[DFT (r2SCAN)] C54 titanium disilicide, +1.6% biaxial strain in the (100) plane: intrinsic resistivity at 300 K = 12.7 μΩ cm; vs experimental value: TiSi2 (Fddd): resistivity 17 μΩ cm (silicide on bulk Si)
[DFT (PBEsol)] cubic Laves phase dysprosium dialuminide: intrinsic resistivity at 300 K = 46.6 μΩ cm